r2SCAN predicts that BaMgZnSn2 [I-4m2] has a volume-specific absorption cross-section σ$_{abs}$/V of a small sphere in H₂O (400–700 nm) of 12 μm²/μm³ and a volume-specific absorption cross-section σ$_{abs}$/V of a small sphere in H₂O (700–1350 nm) of 3.9 μm²/μm³.
r2SCAN predicts that VRh$_8$ [I4/mmm, tetragonal] has a volume-specific absorption cross-section σ$_{abs}$/V of a small sphere in H₂O (400–700 nm) of 6.0 μm²/μm³ and a volume-specific absorption cross-section σ$_{abs}$/V of a small sphere in H₂O (700–1350 nm) of 1.7 μm²/μm³.
r2SCAN gives MgIr$_4$Ga$_3$ [P4/mmm, tetragonal] a volume-specific absorption cross-section σ$_{abs}$/V of a small sphere in H₂O (400–700 nm) of 15 μm²/μm³ and a volume-specific absorption cross-section σ$_{abs}$/V of a small sphere in H₂O (700–1350 nm) of 7.6 μm²/μm³.
r2SCAN gives ZrPt$_{12}$In$_3$ [P4/mmm, tetragonal] a volume-specific absorption cross-section σ$_{abs}$/V of a small sphere in H₂O (400–700 nm) of 11 μm²/μm³ and a volume-specific absorption cross-section σ$_{abs}$/V of a small sphere in H₂O (700–1350 nm) of 3.4 μm²/μm³.
r2SCAN gives CaPtSn [Pnma, orthorhombic] a volume-specific absorption cross-section σ$_{abs}$/V of a small sphere in H₂O (400–700 nm) of 22 μm²/μm³ and a volume-specific absorption cross-section σ$_{abs}$/V of a small sphere in H₂O (700–1350 nm) of 6.8 μm²/μm³.
r2SCAN+rVV10 predicts that V$_2$CS$_2$ [R$\bar{3}$m, rhombohedral] has a volume-specific absorption cross-section σ$_{abs}$/V of a small sphere in H₂O (400–700 nm) of 11 μm²/μm³ and a volume-specific absorption cross-section σ$_{abs}$/V of a small sphere in H₂O (700–1350 nm) of 5.7 μm²/μm³.
r2SCAN gives Ta$_3$Ru$_4$Zn [Pmmm, orthorhombic] a volume-specific absorption cross-section σ$_{abs}$/V of a small sphere in H₂O (400–700 nm) of 7.1 μm²/μm³ and a volume-specific absorption cross-section σ$_{abs}$/V of a small sphere in H₂O (700–1350 nm) of 3.8 μm²/μm³.
r2SCAN predicts that RuRh$_2$ [I4/mmm, tetragonal] has a volume-specific absorption cross-section σ$_{abs}$/V of a small sphere in H₂O (400–700 nm) of 5.8 μm²/μm³ and a volume-specific absorption cross-section σ$_{abs}$/V of a small sphere in H₂O (700–1350 nm) of 1.4 μm²/μm³.
r2SCAN gives La$_3$Ag$_2$Zn$_2$Si$_4$ [Immm, orthorhombic] a volume-specific absorption cross-section σ$_{abs}$/V of a small sphere in H₂O (400–700 nm) of 13 μm²/μm³ and a volume-specific absorption cross-section σ$_{abs}$/V of a small sphere in H₂O (700–1350 nm) of 5.0 μm²/μm³.
r2SCAN predicts that Ba$_2$Ag$_5$In$_5$ [Pmmm, orthorhombic] has a volume-specific absorption cross-section σ$_{abs}$/V of a small sphere in H₂O (400–700 nm) of 20 μm²/μm³ and a volume-specific absorption cross-section σ$_{abs}$/V of a small sphere in H₂O (700–1350 nm) of 4.9 μm²/μm³.
r2SCAN predicts that Pu$_5$Ir$_3$ [I4/mcm, tetragonal] has a volume-specific absorption cross-section σ$_{abs}$/V of a small sphere in H₂O (400–700 nm) of 12 μm²/μm³ and a volume-specific absorption cross-section σ$_{abs}$/V of a small sphere in H₂O (700–1350 nm) of 3.6 μm²/μm³.
r2SCAN gives LaNi4Al6 [P-6m2] a volume-specific absorption cross-section σ$_{abs}$/V of a small sphere in H₂O (400–700 nm) of 16 μm²/μm³ and a volume-specific absorption cross-section σ$_{abs}$/V of a small sphere in H₂O (700–1350 nm) of 5.3 μm²/μm³.
r2SCAN gives La$_3$Sn$_4$Bi [I4/mcm, tetragonal] a volume-specific absorption cross-section σ$_{abs}$/V of a small sphere in H₂O (400–700 nm) of 13 μm²/μm³ and a volume-specific absorption cross-section σ$_{abs}$/V of a small sphere in H₂O (700–1350 nm) of 4.9 μm²/μm³.
r2SCAN predicts that CrRu$_2$Ir [P4/mmm, tetragonal] has a volume-specific absorption cross-section σ$_{abs}$/V of a small sphere in H₂O (400–700 nm) of 7.5 μm²/μm³ and a volume-specific absorption cross-section σ$_{abs}$/V of a small sphere in H₂O (700–1350 nm) of 2.8 μm²/μm³.
r2SCAN gives AmZnSbO [P4/nmm, tetragonal] a volume-specific absorption cross-section σ$_{abs}$/V of a small sphere in H₂O (400–700 nm) of 7.2 μm²/μm³ and a volume-specific absorption cross-section σ$_{abs}$/V of a small sphere in H₂O (700–1350 nm) of 11 μm²/μm³.
r2SCAN gives VFeRuAl [F-43m] a volume-specific absorption cross-section σ$_{abs}$/V of a small sphere in H₂O (400–700 nm) of 5.1 μm²/μm³ and a volume-specific absorption cross-section σ$_{abs}$/V of a small sphere in H₂O (700–1350 nm) of 0.83 μm²/μm³.
r2SCAN gives Ca$_6$PtAu$_5$ [Cmmm, orthorhombic] a volume-specific absorption cross-section σ$_{abs}$/V of a small sphere in H₂O (400–700 nm) of 33 μm²/μm³ and a volume-specific absorption cross-section σ$_{abs}$/V of a small sphere in H₂O (700–1350 nm) of 9.9 μm²/μm³.
r2SCAN gives Y$_4$Ni$_2$In$_5$ [P2/m, monoclinic] a volume-specific absorption cross-section σ$_{abs}$/V of a small sphere in H₂O (400–700 nm) of 19 μm²/μm³ and a volume-specific absorption cross-section σ$_{abs}$/V of a small sphere in H₂O (700–1350 nm) of 5.4 μm²/μm³.
r2SCAN gives ordered Ta$_{0.5}$Nb$_{1.5}$Ga [Cmmm, orthorhombic] a volume-specific absorption cross-section σ$_{abs}$/V of a small sphere in H₂O (400–700 nm) of 11 μm²/μm³ and a volume-specific absorption cross-section σ$_{abs}$/V of a small sphere in H₂O (700–1350 nm) of 4.2 μm²/μm³.
r2SCAN gives Zr$_6$RuZn [I4/mmm, tetragonal] a volume-specific absorption cross-section σ$_{abs}$/V of a small sphere in H₂O (400–700 nm) of 14 μm²/μm³ and a volume-specific absorption cross-section σ$_{abs}$/V of a small sphere in H₂O (700–1350 nm) of 3.9 μm²/μm³.
r2SCAN gives ThCoSi3 [I4mm] a volume-specific absorption cross-section σ$_{abs}$/V of a small sphere in H₂O (400–700 nm) of 10 μm²/μm³ and a volume-specific absorption cross-section σ$_{abs}$/V of a small sphere in H₂O (700–1350 nm) of 4.0 μm²/μm³.
r2SCAN predicts that LaNi$_2$Ir [R3m, rhombohedral] has a volume-specific absorption cross-section σ$_{abs}$/V of a small sphere in H₂O (400–700 nm) of 15 μm²/μm³ and a volume-specific absorption cross-section σ$_{abs}$/V of a small sphere in H₂O (700–1350 nm) of 3.4 μm²/μm³.
r2SCAN predicts that Y$_2$Pd$_4$CuP$_3$ [P$\bar{4}$m2, tetragonal] has a volume-specific absorption cross-section σ$_{abs}$/V of a small sphere in H₂O (400–700 nm) of 19 μm²/μm³ and a volume-specific absorption cross-section σ$_{abs}$/V of a small sphere in H₂O (700–1350 nm) of 7.6 μm²/μm³.
r2SCAN predicts that TaFe2Ir [P4/mmm] has a volume-specific absorption cross-section σ$_{abs}$/V of a small sphere in H₂O (400–700 nm) of 11 μm²/μm³ and a volume-specific absorption cross-section σ$_{abs}$/V of a small sphere in H₂O (700–1350 nm) of 4.0 μm²/μm³.
r2SCAN gives Ti$_5$NbZn$_2$ [I4/mmm, tetragonal] a volume-specific absorption cross-section σ$_{abs}$/V of a small sphere in H₂O (400–700 nm) of 14 μm²/μm³ and a volume-specific absorption cross-section σ$_{abs}$/V of a small sphere in H₂O (700–1350 nm) of 5.4 μm²/μm³.
r2SCAN gives A15 V$_3$As a volume-specific absorption cross-section σ$_{abs}$/V of a small sphere in H₂O (400–700 nm) of 9.0 μm²/μm³ and a volume-specific absorption cross-section σ$_{abs}$/V of a small sphere in H₂O (700–1350 nm) of 3.1 μm²/μm³.
r2SCAN gives AuBi [Cmcm, orthorhombic] a volume-specific absorption cross-section σ$_{abs}$/V of a small sphere in H₂O (400–700 nm) of 13 μm²/μm³ and a volume-specific absorption cross-section σ$_{abs}$/V of a small sphere in H₂O (700–1350 nm) of 3.4 μm²/μm³.
r2SCAN gives MgRuB [Fddd] a volume-specific absorption cross-section σ$_{abs}$/V of a small sphere in H₂O (400–700 nm) of 15 μm²/μm³ and a volume-specific absorption cross-section σ$_{abs}$/V of a small sphere in H₂O (700–1350 nm) of 4.9 μm²/μm³.
r2SCAN predicts that Pt$_3$Sn [P6$_3$/mmc, hexagonal] has a volume-specific absorption cross-section σ$_{abs}$/V of a small sphere in H₂O (400–700 nm) of 14 μm²/μm³ and a volume-specific absorption cross-section σ$_{abs}$/V of a small sphere in H₂O (700–1350 nm) of 4.9 μm²/μm³.
r2SCAN predicts that A15 V$_3$Ir [Pm$\bar{3}$n, cubic] has a volume-specific absorption cross-section σ$_{abs}$/V of a small sphere in H₂O (400–700 nm) of 9.4 μm²/μm³ and a volume-specific absorption cross-section σ$_{abs}$/V of a small sphere in H₂O (700–1350 nm) of 2.8 μm²/μm³.
r2SCAN predicts that CaPtZn$_2$Si [Imm2, orthorhombic] has a volume-specific absorption cross-section σ$_{abs}$/V of a small sphere in H₂O (400–700 nm) of 29 μm²/μm³ and a volume-specific absorption cross-section σ$_{abs}$/V of a small sphere in H₂O (700–1350 nm) of 5.3 μm²/μm³.
r2SCAN+rVV10 gives Ag6CdTe4 [I-42m] a volume-specific absorption cross-section σ$_{abs}$/V of a small sphere in H₂O (400–700 nm) of 7.3 μm²/μm³ and a volume-specific absorption cross-section σ$_{abs}$/V of a small sphere in H₂O (700–1350 nm) of 1.7 μm²/μm³.